First-principles data

Compound & Symmetry & Case & Functional & Remark & Result \\
\hline
rhombohedral CoV₃Zr₂ & R3̄m, rhombohedral & - & r²SCAN & - & volume 15.8 Å³ per atom \\
Sr2YbSbO6 & P21/c & - & r²SCAN & - & mean Bader basin volume (Sr) 16.5 Å³; mean Bader basin volume (Yb) 11.7 Å³; mean Bader basin volume (Sb) 8.8 Å³; mean Bader basin volume (O) 14.1 Å³ \\
NaCl-type TlI & - & - & r²SCAN+rVV10 & - & electrons per atom (filled shells, Tl 6s) 2.0; band centre from the valence band top (filled shells, Tl 6s) -4.25 eV; electrons per atom (filled shells, Tl 6p) 0.9; electrons per atom (filled shells, I 5p) 5.2; band centre from the valence band top (filled shells, I 5p) -1.75 eV \\
Sc8CSe3S4 & R-3m & - & r²SCAN & metallic, and in good metals electrons carry most of the heat & bulk over shear modulus 1.53; longitudinal sound speed 6.69 km/s; transverse sound speed 3.95 km/s; mean sound speed 4.38 km/s; Debye temperature 496 K; minimum lattice thermal conductivity 1.2 W/(m K) \\
monoclinic Zr₂HfBa₃As₆ & C2/m, monoclinic & - & r²SCAN & - & formation energy -1.32 eV per atom \\
orthorhombic VUSe₃ & Pnma, orthorhombic & - & r²SCAN & - & rms displacement at 298 K (Se, a) 0.087 Å; rms displacement at 298 K (Se, b) 0.092 Å; rms displacement at 298 K (Se, c) 0.093 Å \\
La6MgGe2S14 & P3 & at 600 K & r²SCAN & - & lattice thermal conductivity (a) 1.0 W/(m K); lattice thermal conductivity (b) 1.0 W/(m K); lattice thermal conductivity (c) 1.3 W/(m K) \\
amorphous Si67Li33 oxide & - & - & r²SCAN+rVV10 & a learned potential made the glass & mean Born charge (Li) 1.05 e; mean Born charge (O) -1.64 e; mean Born charge (Si) 3.16 e \\
tetragonal InSr & I4/mmm, tetragonal & - & r²SCAN & - & formation energy -0.56 eV per atom \\
BaSrCu4Te4 & P21/m & interstitial H & the study of a defect in HSE06 (with r²SCAN's lattice and size correction) & - & defect's acceptor level by HSE06, above the valence-band top 0.19 eV; defect's deepest level by HSE06, from the nearer band edge 0.19 eV; formation energy of interstitial H⁺ at the valence-band top, from H2 gas, by HSE06 2.05 eV \\
cubic SnMgCa₂ & Fm3̄m, cubic & - & r²SCAN & - & reflectance (450 nm) 63 %; reflectance (550 nm) 54 %; reflectance (633 nm) 48 %; reflectance (650 nm) 47 % \\
CuSO4 & Pnma & temperature: 300 & r²SCAN+U & without scattering by spins & lattice thermal conductivity in its best direction at 300 K by the Boltzmann equation in r2SCAN+U 2.64 W/(m K); mean lattice thermal conductivity with one isotope of each element at 300 K by the Boltzmann equation in r2SCAN+U 2.30 W/(m K); lattice thermal conductivity along a at 300 K by the Boltzmann equation in r2SCAN+U 2.64 W/(m K); lattice thermal conductivity along b at 300 K by the Boltzmann equation in r2SCAN+U 2.18 W/(m K); lattice thermal conductivity along c at 300 K by the Boltzmann equation in r2SCAN+U 2.03 W/(m K) \\
ZrTi2Ge & P42/n & - & r²SCAN & - & volume 18.5 Å³ per atom \\
Ag2Sb3Te3Se2 & I4/mmm & - & r²SCAN+rVV10 & - & electrons per atom (filled shells, Ag 4d) 9.8; band centre from the Fermi level (filled shells, Ag 4d) -4.04 eV; electrons per atom (filled shells, Sb 5s) 1.9; band centre from the Fermi level (filled shells, Sb 5s) -9.17 eV; electrons per atom (filled shells, Sb 5p) 2.8; electrons per atom (filled shells, Te 5s) 1.9 \\
BaIr2SnSb & P21/m & - & r²SCAN & - & colour CIELAB (L*) 78; colour CIELAB (a*) -1; colour CIELAB (b*) 11; colour CIELAB (C*) 11 \\
InP & - & Se-Se pair (SeP–SeP) & HSE & - & net spin moment (charge +2) 0 μB \\
trigonal Sc₆O & P3̄1m, trigonal & neutral Sc vacancy defect (VSc), 28-atom supercell & r²SCAN & - & density of states within about 0.4 eV of the Fermi level 1.370 states/eV per atom \\
trigonal Re₂InTlO₈ & P3̄m1, trigonal & - & r²SCAN & - & electrons per atom (filled shells, In 5p) 0.4; band centre from the valence band top (filled shells, In 5p) -4.66 eV; electrons per atom (filled shells, Re 5d) 3.9; band centre from the valence band top (filled shells, Re 5d) -5.69 eV; electrons per atom (filled shells, O 2p) 4.7; band centre from the valence band top (filled shells, O 2p) -3.55 eV \\
MnGa2Se3S & P1 & - & r²SCAN & - & electrons per atom (filled shells, Mn 3d) 5.3; band centre from the valence band top (filled shells, Mn 3d) -2.59 eV; electrons per atom (filled shells, Ga 4s) 1.0; band centre from the valence band top (filled shells, Ga 4s) -7.29 eV; electrons per atom (filled shells, Ga 4p) 1.7; electrons per atom (filled shells, Se 4p) 4.6 \\
AgPtPd2 & P4/mmm & - & GGA-PBEsol & - & lowest optical phonon at the zone centre (negative if imaginary) 129.8 cm⁻¹; resistivity from phonons at 300 K (in the basal plane) 6.732 μΩ cm; resistivity from phonons at 300 K (along c) 5.848 μΩ cm; electron-phonon coupling constant λ 0.285; electrons' mean free path at 300 K 14.86 nm \\
Au14GaGe & Amm2 & - & r²SCAN & - & plasma frequency 5.78 eV; rms Fermi velocity 9.09 ×10⁵ m/s; resistivity times mean free path 14.1 ×10⁻¹⁶ Ω m²; lowest plasma frequency 5.61 eV; highest plasma frequency 6.01 eV; resistivity times mean free path along best axis 12.8 ×10⁻¹⁶ Ω m² \\
trigonal ZnMg₂As₂ & P3m1, trigonal & - & MPB, on r²SCAN with the gap of HSE06 & the shortest wavelength that was tried & shortest wavelength at which a waveguide's dispersion is anomalous 1214 nm \\
tetragonal Cu₂La₂O₅ & P4₂/m, tetragonal & - & r²SCAN & - & formation energy -2.38 eV per atom \\
monoclinic RbCeC₂O₆ & C2/c, monoclinic & - & r²SCAN+U shifted to the HSE06 gap & - & onset of direct absorption at 1 per μm 5.53 eV; calculated onset above band gap 1.13 eV; onset of direct absorption at 10 per μm 7.62 eV; direct absorption at 589 nm 0.00 per μm; efficiency of an ideal solar cell 0.5 μm thick by direct absorption 0.0 % \\
monoclinic MnPSe₃ & C2/m, monoclinic & - & r²SCAN+rVV10 shifted to the HSE06 gap & - & refractive index at long wavelengths 2.69; electronic permittivity 7.23; refractive index at 589 nm 2.95; birefringence at long wavelengths 0.437; birefringence at 589 nm 0.590; onset of direct absorption at 1 per μm 2.40 eV \\
Ti2Pd2GaSb & I-42d & (110) surface, 8.5 Å film & N12 & - & work function 3.76 eV \\
rhombohedral PdNi₂CoSc₄ & R3̄m, rhombohedral & - & r²SCAN & - & nearest neighbours (Sc–Ni) 2.69 Å; nearest neighbours (Sc–Co) 2.70 Å; nearest neighbours (Sc–Pd) 2.79 Å \\
WN deposited on β-Ga₂O₃(2̄01) & - & - & r²SCAN & - & interface energy -1.43 J/m² \\
monoclinic Sn₂La₄P & C2/m, monoclinic & - & r²SCAN & - & electrons per atom (filled shells, La 5d) 2.1; band centre from the Fermi level (filled shells, La 5d) -1.76 eV; electrons per atom (filled shells, La 4f) 0.1; band centre from the Fermi level (filled shells, La 4f) -1.49 eV; electrons per atom (filled shells, Sn 5s) 1.4; band centre from the Fermi level (filled shells, Sn 5s) -7.11 eV \\
hexagonal MnHf₆Ge₂ & P6̄2m, hexagonal & - & r²SCAN & - & nearest neighbours (Hf–Mn) 2.60 Å; nearest neighbours (Hf–Ge) 2.82 Å \\
h-GaTe & - & T/K = 300 & r²SCAN+rVV10 & - & frequency below which heat is carried (50%) 43 cm-1; frequency below which heat is carried (90%) 73 cm-1 \\
orthorhombic ordered ScSe₀.₂₅S₀.₇₅ & Cmmm, orthorhombic & - & r²SCAN & - & states at the Fermi level 0.46 per eV per atom \\